With hybrid DFT (HSE06), we obtain for the V_{Hf}-V_{O} complex in hafnium silicate (HfSiO₄) (I4₁/amd) (remark: the host may rearrange around v_Hf–v_O(+3); v_Hf–v_O(+3) may not be converged; the host may rearrange around v_Hf–v_O(+2)) a (3+/2+) charge transition level above the VBM of 0.51 eV and a (3+/2+) charge transition level below the CBM of 6.73 eV. Calculations on interstitial Zr in ZrO2 (P42/nmc) with r²SCAN with HSE06 band edges (remark: further charges may be stable) yield a (2+/+) charge transition level above the VBM of 4.02 eV and a (2+/+) charge transition level below the CBM of 1.68 eV. Calculations on the Ca_{Ga}-V_{Ga} complex in beta-gallium oxide (C2/m) with PBE0 (remark: Ca_Ga–v_Ga(0) can rearrange into a lower defect; Ca_Ga–v_Ga can rearrange into a lower defect) yield a (0/-) charge transition level above the VBM of 2.06 eV. Calculations on the As_{Si}-Oᵢ complex in alpha-quartz silica with PBE0 yield a (+/0) charge transition level above the VBM of 2.66 eV and a (0/-) charge transition level above the VBM of 3.26 eV. Calculations on Al vacancy in Al2TeSe2 (I41md) with hybrid DFT (HSE06) yield a (+/0) charge transition level above the VBM of 0.82 eV, a (+/0) charge transition level below the CBM of 2.47 eV, a (0/-) charge transition level above the VBM of 0.87 eV, a (0/-) charge transition level below the CBM of 2.42 eV, a (-/3-) charge transition level above the VBM of 1.86 eV and a (-/3-) charge transition level below the CBM of 1.43 eV. With hybrid DFT (HSE06), we obtain for interstitial Ca in Ca2Pt3O8 (R-3m) (remark: further charges may be stable) a (2+/0) charge transition level above the VBM of 1.58 eV and a (2+/0) charge transition level below the CBM of 1.34 eV. Calculations on C on As's site in ZnSiAsP (I212121) with r²SCAN with HSE06 band edges yield a (0/-) charge transition level above the VBM of 0.04 eV and a (0/-) charge transition level below the CBM of 1.78 eV. Calculations on Si vacancy in Ca2SiSe4 (Pnma) with r²SCAN+rVV10 with HSE06 band edges (remark: further charges may be stable) yield a (3-/4-) charge transition level above the VBM of 2.97 eV and a (3-/4-) charge transition level below the CBM of 0.48 eV. With hybrid DFT (HSE06), we obtain for the Caᵢ defect in wollastonite-1A (calcium metasilicate) (remark: further charges may be stable) a (2+/+) charge transition level above the VBM of 5.80 eV, a (2+/+) charge transition level below the CBM of 0.86 eV, a (+/0) charge transition level above the VBM of 6.04 eV and a (+/0) charge transition level below the CBM of 0.63 eV. With DD-RSH-CAM, we obtain for S on P's site in BaGe2P2 (P42mc) a (+/0) charge transition level above the VBM of 1.21 eV and a (+/0) charge transition level below the CBM of 0.01 eV. Calculations on the Al_{Zn} defect in ordered Cd₀.₂₅Zn₀.₇₅Se (P-4m2) (site 2f at 0.5 0.5 0.26) with DD-RSH-CAM yield a (+/0) charge transition level above the VBM of 2.68 eV and a (+/0) charge transition level below the CBM of 0.02 eV. Calculations on F on S's site in HgBeS2 (I-42d) with r²SCAN with HSE06 band edges yield a (+/-) charge transition level above the VBM of 1.58 eV and a (+/-) charge transition level below the CBM of 0.91 eV. With r²SCAN+rVV10 with HSE06 band edges, we obtain for interstitial H in AgC6F5 (Cmcm) a (+/0) charge transition level above the VBM of 0.46 eV, a (+/0) charge transition level below the CBM of 3.53 eV, a (0/-) charge transition level above the VBM of 2.45 eV and a (0/-) charge transition level below the CBM of 1.54 eV. With hybrid DFT (HSE06), we obtain for the Li_{Mg} defect in layered hexagonal MoMgN₂ a (0/-) charge transition level above the VBM of 0.03 eV and a (0/-) charge transition level below the CBM of 1.22 eV. With r²SCAN with HSE06 band edges, we obtain for the Hᵢ defect in MgCaB₁₄ (Imma) a (+/0) charge transition level above the VBM of 1.74 eV and a (+/0) charge transition level below the CBM of 0.03 eV. Calculations on the Ni_{Zn} defect in Zn₃Te₂Se (Cc) (site 4a at 0.0 0.24 0.52) with r²SCAN+rVV10 with HSE06 band edges yield a (+/0) charge transition level above the VBM of 0.02 eV, a (+/0) charge transition level below the CBM of 2.21 eV, a (0/-) charge transition level above the VBM of 1.33 eV and a (0/-) charge transition level below the CBM of 0.90 eV.